compound  symmetry  system  functional  remark  result
HfZr₂N  C2  -  r2SCAN  -  density of states N(E) averaged over approximately E_F ± 0.2 eV 0.444 states/eV per atom
V4O5F7  P1  -  r²SCAN+U  -  electron effective mass at 14° from [111] 0.98 m₀; electron effective mass at 28° from [101̄] 1.3 m₀
SbTe₂  P3̄m1  -  r²SCAN+rVV10  -  centroid of the occupied Te 5p PDOS (E_F = 0) -2.39 eV
AgVTeO₅ (001) surface  P2₁/c  half a plane of O termination above Te, Ag, O, O, O, V, half a plane of O and 2 O  r2SCAN  -  occupied surface-state level above the bulk VBM 0.25 eV; direction-averaged surface stress (tensile positive) 0.0 N/m
CuScSeTe  R3m  -  PBEsol  -  B_0 57 GPa
P4mm PbTiO3(100) on Pnma SrHfO3(010)  -  -  r²SCAN+rVV10 with HSE06 band edges  -  valence band discontinuity ΔE_v (positive if higher in PbTiO₃) 1.24 eV; conduction band discontinuity ΔE_c (positive if higher in PbTiO₃) -1.65 eV
Er₂OS₂  P2₁/c  -  HSE06  4f levels left out  theoretical smallest valence-to-conduction band separation at the same k-point 3.72 eV
FrK4H5  C2/m  -  r²SCAN+rVV10  -  m*_DOS (electrons) 0.99 m₀; effective density of states at the conduction band edge at room temperature 2.5e+19 per cm³; energy separation between the two lowest conduction bands 0.91 eV; m_h* 1.7 m₀; density of states effective mass of holes 2.7 m₀; effective density of states in the valence band at room temperature 1.1e+20 per cm³
Y₃Ir₂AuIn₃  P6̄2m  -  PBEsol with spin–orbit coupling  -  relative increase in electrical resistivity with temperature at room temperature 0.35 % per K; electrical resistivity at 77 K 10 micro-ohm cm; 8 nm wire resistivity at room temperature along the best of three axes 34 micro-ohm cm; current-weighted electron mean free path at room temperature 3.7 nm; Drude lifetime τ_D at room temperature 8.0 fs; κ_e (Wiedemann–Franz, 300 K) 14 W m⁻¹ K⁻¹
Y3AsS2  Immm  -  r2SCAN  -  mean atoms-in-molecules (AIM) basin volume for Y 15.4 Å3; mean atoms-in-molecules (AIM) basin volume for As 32.0 Å3; mean atoms-in-molecules (AIM) basin volume for S 27.9 Å3
full-Heusler Fe₂VAl (110) surface  -  Fe₂VAl termination above Fe₂VAl, from the bulk band edges  HSE06  -  surface electron affinity χ 4.19 eV
TlCaTiBr6  C2/c  -  r²SCAN+U+rVV10  -  occupation n_6s per Tl atom 2.0; Tl 6s-band center vs. VBM (occupied states) -3.81 eV; occupation n_6p per Tl atom 0.8; occupation n_3d per Ti atom 2.4; Ti 3d-band center vs. VBM (occupied states) -2.13 eV; occupation n_4p per Br atom 5.5
CaMgSi  Pnma  -  r2SCAN  -  Mg–Si nearest-neighbor distance 2.73 Å; Ca–Si nearest-neighbor distance 3.08 Å
MnSbSe₂Br  Pnma  -  r²SCAN+rVV10  -  maximum sphere-projected spin moment 4.37 μ_B; energy of the most stable non-altermagnetic spin configuration with respect to the most stable altermagnetic one -4.6 meV per magnetic atom
silver aluminium sulfide  P3m1  -  r2SCAN  -  first-step mass loss due to S release 8.1 %
Mn₅FeO₁₂  C2/m  -  r²SCAN+U+rVV10  -  magnetic polarization J 1.06 T
amorphous Zn54In31Al15 oxide  -  -  r²SCAN+rVV10  a learned potential made the glass  isochoric specific heat capacity from harmonic phonons at 500 K 0.531 J g⁻¹ K⁻¹; isochoric specific heat capacity from harmonic phonons at 600 K 0.547 J g⁻¹ K⁻¹
YFeIr  Imma  -  r²SCAN with spin–orbit coupling  -  μ₀M_spin 0.60 T
InCr5S8  P1  -  r2SCAN  -  shear elastic modulus 38.0 GPa; Young's modulus E 94.1 GPa; Poisson's ratio ν 0.24; crystallographic density D_x 4.07 g/cm³; bulk modulus (K) 58.3 GPa; A^U 0.32
TlAuTc₂O₈  C2/m  -  HSE06  -  theoretical smallest valence-to-conduction band separation at the same k-point 1.63 eV; theoretical E_g^SOC 1.46 eV; theoretical spin-orbit-corrected direct band-gap energy 1.49 eV
Li₄Al₃  Immm  -  PET-OMat-S (machine-learned potential)  -  lowest q = 0 optical phonon frequency ν_opt (minus sign if imaginary) 31.24 cm-1
MnIn₂HfO₆  R3  -  HSE06  -  theoretical smallest valence-to-conduction band separation at the same k-point 2.64 eV; theoretical E_g^SOC 2.63 eV
La₅Ru₃Ge₂  I2₁3  -  r2SCAN  -  shear elastic modulus 24.3 GPa; Young's modulus E 66.1 GPa; Poisson's ratio ν 0.36; crystallographic density D_x 7.85 g/cm³; bulk modulus (K) 79.0 GPa; A^U 0.27
Pb₂GeS₄  P2₁/c  -  r²SCAN+rVV10  -  slope of E_g versus pressure -113 meV/GPa; theoretical volume deformation potential of the band gap a_V 2.86 eV; theoretical change in the smallest direct energy gap per unit volumetric strain 2.46 eV; bulk modulus (K) 25.4 GPa